MgCdZn2S4 (No. 111) ((001)-plane biaxial strain: +1%) was studied in r2SCAN, where its lowest optical phonon frequency at Γ (imaginary shown as negative) equals 71.68 cm-1.

Within r2SCAN, BiRhTiO6 (P312) is found to have a Bader partial charge averaged over Bi sites of 2.40 e, a Bader partial charge averaged over Rh sites of 1.60 e, a Bader partial charge averaged over Ti sites of 2.34 e and a Bader partial charge averaged over O sites of -1.06 e.

Ni3Sb (No. 115) was studied in r2SCAN (remark: the magnetic order is undecided), where its max. atomic moment equals 0.36 μB, its μ_0M_s equals 0.00 T, its unsigned degree of spin polarisation at E_F equals 0.00 % and its energy by which FM order is favored over the best competing order equals -2 meV per magnetic atom.

Within r2SCAN, the (010) surface of Ag2CdSiS3Te (Cm) (3.9 Å film) is found to have a calculated minimum direct band gap of 2.211 eV.

Hf6GeAs2 (No. 189) was studied in PET-OMat-S (machine-learned potential), where its E_form equals -0.68 eV/atom.

Within PBEsol, Li2NbPO6 (No. 148) is found to have a lowest optical phonon frequency at Γ (imaginary shown as negative) of 67.65 cm-1, a mean clamped-ion dielectric constant of 5.142, a static refractive index n(0) averaged over directions of 2.268 and a birefringence n_∥ − n_⊥ relative to the optic axis of 0.000.

Within SOGGA, V3InO6 (No. 146) is found to have an E_form of -2.05 eV/atom.

Within r2SCAN, LaBiO2S (P3m1) is found to have a powder d_eff of 20.1 pm/V, a maximum SHG coefficient d for parallel pump and harmonic polarizations of 29.3 pm/V and a Miller δ of 0.115 pm/V.

The Mössbauer hyperfine parameters of 193Ir in MgTi2MnIr2Ga2 (No. 115) was studied in r2SCAN, where its average isomer shift relative to Ir metal equals 0.65 mm/s.

Within r2SCAN+rVV10, Cs7TaP4 (No. 31) is found to have a hull distance of 0.0 meV per atom, a cohesion energy of 2.93 eV/atom, a crystallographic density D_x of 4.54 g cm⁻³ and a formation enthalpy with spin-orbit coupling of -0.595 eV/atom.

Within r2SCAN, RbYO2 (No. 166) (T/K = 300) is found to have a median mean free path (MFP) of heat-conducting phonons of 15 nm, a median group speed of heat-conducting phonon modes of 3.0 km s⁻¹ and a median phonon scattering time for heat-carrying modes of 6.6 ps.

Within r2SCAN, IrPd5Al6 (No. 71) is found to have a spectral position of the reflectivity minimum of 460 nm and a reflectivity at the dip of 26 %.

Within r2SCAN+rVV10, the cubic Si(111)/hexagonal InGaO3(0001) interface is found to have a minimum distance across the interface d_min of 1.70 Å.

Within r2SCAN+rVV10, Rb13Ag2P5 (No. 194) is found to have a net magnetic moment μ of 0.00 μB/atom.

Within r2SCAN+rVV10, BaGa2Se2S2 (No. 66) is found to have a vibrational free energy F_vib at T = 50 K of 31 meV per atom, a vibrational free energy F_vib at T = 100 K of 27 meV per atom, a vibrational free energy F_vib at T = 200 K of 6 meV per atom, a vibrational free energy F_vib at T = 298 K of -26 meV per atom, a vibrational free energy F_vib at T = 600 K of -165 meV per atom and a vibrational free energy F_vib at T = 1000 K of -408 meV per atom.

Sm3TaN4 (No. 15) was studied in r2SCAN (remark: 4f levels left out), where its calculated electronic band gap equals 0.00 eV.